Calculated properties

r2SCAN+rVV10 predicts that a TaNi2(001) (I4/mmm)/LaCuO2(01-12) (R-3m) junction (remark: this method failed a lab check: work of separation) has a work of separation of 1.98 J/m².

r2SCAN+rVV10 gives a Si(100) (Fd-3m)/HfO2(110) (Fm-3m) junction a work of separation of 1.70 J/m², a shortest distance across of 1.66 Å and an interface dipole of 2.13 eV.

r2SCAN+rVV10 gives a La2O3(01-11) (P-3m1)/MoSe2(0001) (P63/mmc) junction, fit 2 a work of separation of 0.388 J/m², a shortest distance across of 2.85 Å and an interface dipole of -0.237 eV.

r2SCAN+rVV10 predicts that P42/mnm RuO2(101) on P42/mnm GeO2(101) (remark: this method failed a lab check: work of separation) has a work of separation of 3.79 J/m².

r2SCAN+rVV10 gives TiN(001) on top of LiYF4(112) (scheelite structure) (remark: this method failed a lab check: a work of adhesion's change between two substrates) a work of separation of 0.640 J/m², a work of adhesion (at most twice the metal's surface energy) of 0.643 J/m² and a contact angle of 130 degrees.

r2SCAN+rVV10 predicts that an Ir(100) (Fm-3m)/MgCN2(01-12) (R-3m) junction (remark: this method failed a lab check: work of separation) has a work of separation of 1.20 J/m².

r2SCAN+rVV10 gives a Te(10-10) (P3121)/NbRuSb(110) (F-43m) junction a work of separation of 1.76 J/m², a shortest distance across of 2.73 Å and an interface dipole of 0.72 eV.

r2SCAN+rVV10 predicts that a La(0001) (P63/mmc)/Bi2Te3(0001) (R-3m) junction (remark: this method failed a lab check: work of separation) has a work of separation of 1.76 J/m².